Simulation summary

Compound; Symmetry; Functional; Result
GaCrSe₃; P3̄m1; r2SCAN+rVV10; "crystallographic density D_x 5.26 g/cc; energy relative to the most stable decomposition products 40 meV per atom; atomisation energy per atom 3.72 eV/atom"
L12 NbRu₃; Pm3̄m; r2SCAN; "crystallographic density D_x 11.33 g/cc; atomisation energy per atom 6.48 eV/atom; Fermi-level density of states 1.03 per eV per atom"
Li2MnPt2; P-1; r2SCAN; "crystallographic density D_x 10.69 g/cc; atomisation energy per atom 4.10 eV/atom"
Fe2TiO6; P312; r2SCAN+U; "crystallographic density D_x 4.75 g/cc; energy relative to the most stable decomposition products 177 meV per atom"
MoIrPd; P3̄m1; r2SCAN; "crystallographic density D_x 14.74 g/cc; energy relative to the most stable decomposition products 130 meV per atom; atomisation energy per atom 5.74 eV/atom; Fermi-level density of states 0.85 per eV per atom"
CaMnO₂; C2/c; r2SCAN+U; "crystallographic density D_x 4.28 g/cc; energy relative to the most stable decomposition products 22 meV per atom"
Ca₂Pt₂SnSi; P2₁; r2SCAN; "crystallographic density D_x 7.18 g/cc; energy relative to the most stable decomposition products 95 meV per atom; atomisation energy per atom 4.85 eV/atom; Fermi-level density of states 0.21 per eV per atom"
Be2PN3; Imm2; PBE; "crystallographic density D_x 3.19 g/cc; energy relative to the most stable decomposition products 16 meV per atom; atomisation energy per atom 5.43 eV/atom"
Ra₂BeF₆; Fm3̄m; r2SCAN; "crystallographic density D_x 7.15 g/cc; energy relative to the most stable decomposition products 128 meV per atom; atomisation energy per atom 5.17 eV/atom"
LiCo₂Sb₃As₃; R3̄; PBE; "crystallographic density D_x 6.92 g/cc; energy relative to the most stable decomposition products 108 meV per atom; atomisation energy per atom 3.39 eV/atom; Fermi-level density of states 0.44 per eV per atom"
Li3BO3; P-1; r2SCAN; "crystallographic density D_x 2.04 g/cc; energy relative to the most stable decomposition products 29 meV per atom; atomisation energy per atom 5.17 eV/atom"
Na₃SbSeS₃; R3m; r2SCAN; "crystallographic density D_x 3.16 g/cc; energy relative to the most stable decomposition products 3 meV per atom; atomisation energy per atom 3.07 eV/atom"
Sn₇P₄Br₄; C2/m; r2SCAN; "crystallographic density D_x 4.53 g/cc; energy relative to the most stable decomposition products 60 meV per atom; atomisation energy per atom 3.07 eV/atom"
Na₂LaYS₄; R3̄m; r2SCAN+rVV10; "crystallographic density D_x 3.52 g/cc; energy relative to the most stable decomposition products 16 meV per atom; atomisation energy per atom 5.02 eV/atom"
Bi₂MnTe₄; R3̄m; r2SCAN; "crystallographic density D_x 7.03 g/cc; energy relative to the most stable decomposition products 18 meV per atom; atomisation energy per atom 2.75 eV/atom"
Ag2MnHfS4; Pm; r2SCAN+rVV10; "crystallographic density D_x 5.90 g/cc; energy relative to the most stable decomposition products 25 meV per atom; atomisation energy per atom 4.57 eV/atom"